Calculated properties

We ran r2SCAN on Mg6SnAl (space group P4/mmm, No. 123) and found that its unit cell volume is 171.3 Å³ and its number of atoms in the cell is 8.
We ran SevenNet-l3i5 (machine-learned potential) on TlAg2AsO4 (space group I-42m) and found that its unit cell volume is 269.0 Å³, its number of atoms in the cell is 16 and its volume per atom is 16.81 Å³.
When Sr2CdSn3 (space group Cm, No. 8) is calculated with r2SCAN, the unit-cell volume is 364.1 Å³ and the number of formula units Z is 2.
When Hf2TaAg (space group Ama2, No. 40) is calculated with PBEsol, the unit cell volume is 302.6 Å³, the number of formula units Z is 4 and the volume per atom is 18.91 Å³.
When Mg8Pb (space group I4/mmm, No. 139) is calculated with vdW-DF3-opt2, the unit cell volume is 418.9 Å³ and the number of atoms in the cell is 18.
We ran rev-vdW-DF2 on PdAsSe (space group Immm, No. 71) and found that its volume of the unit cell (12 atoms) is 228.9 Å³ and its volume per atom is 19.07 Å³.
When HfTa2ZrNbC5 (space group Imm2, No. 44) is calculated with PBEsol, the unit cell volume is 230.2 Å³ and the number of atoms in the cell is 20.
We ran r2SCAN on La5B2O2N4 (space group C2/m, No. 12) and found that its unit-cell volume (26 atoms) is 395.7 Å³.
When RbZnVF6 (space group Imma, No. 74) is calculated with r2SCAN+U, the volume of the conventional unit cell (36 atoms) is 555.1 Å³.
We ran PET-OMAD-S (machine-learned potential) on V3Zn6Al2Ga (space group C2/m) and found that its unit-cell volume is 325.4 Å³, its number of formula units Z is 2 and its volume per atom is 13.56 Å³.
When BaCaCd2O4 (space group P4/mmm, No. 123) is calculated with PBEsol, the volume of the conventional unit cell is 127.1 Å³ and the number of atoms in the cell is 8.
When ScSbS2 (space group P1, No. 1) is calculated with r2SCAN, the volume of the conventional unit cell (Z = 2) is 203.2 Å³.
When Ti2Si (space group I4/mcm, No. 140) is calculated with HSE06, the unit cell volume (12 atoms) is 183.1 Å³ and the volume per atom is 15.26 Å³.
We ran LDA on GaBNSb (space group P-6m2, No. 187) and found that its unit-cell volume (4 atoms) is 75.51 Å³.
We ran r2SCAN on Cu4Mg4AsP3 (space group P-43m, No. 215) and found that its unit-cell volume (12 atoms) is 199.7 Å³.
When NaLaO(OH)2 (space group P-1, No. 2) is calculated with HSE06, the unit cell volume (Z = 2) is 166.0 Å³.
We ran HSE06 on Lu6CdSnO12 (space group Pcca, No. 54) and found that its unit-cell volume is 1106 Å³ and its number of formula units Z is 4.
We ran r2SCAN+rVV10 on Li3PdGe (space group P63mc, No. 186) and found that its volume of the conventional unit cell is 293.4 Å³ and its number of atoms in the cell is 20.
When La2Zn3InAl4 (space group Amm2, No. 38) is calculated with LDA, the unit cell volume is 394.6 Å³ and the number of formula units Z is 2.
We ran HSE06 on CaTi2In4 (space group I4/mmm, No. 139) and found that its unit cell volume is 310.0 Å³, its number of formula units Z is 2 and its volume per atom is 22.14 Å³.
When BaSi2 (space group P6/mmm) is calculated with LDA, the cell volume (3 atoms) is 71.43 Å³.
We ran r2SCAN+rVV10 on ReO2(AsO4) (space group P-1, No. 2) and found that its volume of the unit cell is 201.9 Å³ and its number of atoms in the cell is 16.
When PaIr2Si2 (space group I4/mmm, No. 139) is calculated with r2SCAN, the conventional cell volume is 163.3 Å³, the number of atoms in the cell is 10 and the volume per atom is 16.33 Å³.
When Mg3Pd2Ag2 (space group C2/m) is calculated with r2SCAN, the unit cell volume is 232.8 Å³ and the number of formula units Z is 2.
We ran PBEsol+U+D4 on Mg2SrUO6 (space group R-3, No. 148) and found that its cell volume V (hexagonal axes) is 411.3 Å³ and its number of formula units Z is 3.
When SrAg5In (space group I-4m2, No. 119) is calculated with AM05, the volume of the unit cell is 284.7 Å³ and the number of formula units Z is 2.
We ran vdW-DF-cx on NbIrCoCu (space group F-43m, No. 216) and found that its volume of the conventional unit cell is 215.1 Å³ and its number of formula units Z is 4.
We ran LDA on Mg3ZnS4 (space group P4/mmm, No. 123) and found that its volume of the unit cell is 132.2 Å³ and its number of atoms in the cell is 8.
We ran PBEsol on Mg2ZnCdO4 (space group P-1, No. 2) and found that its volume of the conventional unit cell is 166.4 Å³, its number of formula units Z is 2 and its volume per atom is 10.40 Å³.
We ran B3LYP on CdI2-type vanadium(II) chloride (space group P-3m1, No. 164) (remark: it relaxed far from the starting structure) and found that its unit-cell volume is 113.8 Å³ and its number of formula units Z is 1.
When Lu3NiPd2Ga3 (space group P-62m, No. 189) is calculated with r2SCAN, the unit cell volume is 161.8 Å³ and the number of atoms in the cell is 9.
When Sr2TiRuO6 (space group Fm-3m, No. 225) is calculated with HSE03, the unit cell volume (Z = 4) is 475.3 Å³ and the volume per atom is 11.88 Å³.